Calculated properties

According to HSE06 hybrid DFT, a hydrogen interstitial next to a silicon dopant on a gallium site (Hᵢ–Si(Ga)) in wurtzite GaN has a binding energy (> 0 is attractive) for Si(Ga) (q = +1) + Hᵢ (q = +1) → (Si(Ga)–Hᵢ) (q = +2) of -0.36 eV and a binding energy (> 0 is attractive) for Si(Ga) (q = +1) + Hᵢ (q = -1) → (Si(Ga)–Hᵢ) (q = 0) of 0.67 eV.
At the r2SCAN+rVV10 level, C2H6ClCuN7 [P21/c] shows a single-crystal elastic constant C11 of 30.2 GPa, a single-crystal elastic constant C12 of 9.1 GPa, a single-crystal elastic constant C13 of 12.1 GPa, a single-crystal elastic constant C22 of 24.9 GPa, a single-crystal elastic constant C23 of 12.9 GPa and a single-crystal elastic constant C33 of 29.8 GPa.
At the DFT (PBEsol) level, the Ti-Ru-Pt-Al compound TiRu₂Pt₂Al₃ [P4mm, tetragonal] shows a C33 of 391.3 GPa, a C44 of 98.35 GPa, a polycrystalline Poisson's ratio ν (Hill average) of 0.305, a polycrystalline longitudinal sound velocity of 5.660 km s⁻¹, a transverse elastic wave velocity in the polycrystal of 2.997 km s⁻¹ and an elastic-constant Debye temperature T_D of 414.1 K.
At the r2SCAN meta-GGA level, RaNH [I4mm, tetragonal] shows a first-neighbor distance r(N–H) of 1.04 Å and a first-neighbor distance r(Ra–N) of 2.63 Å.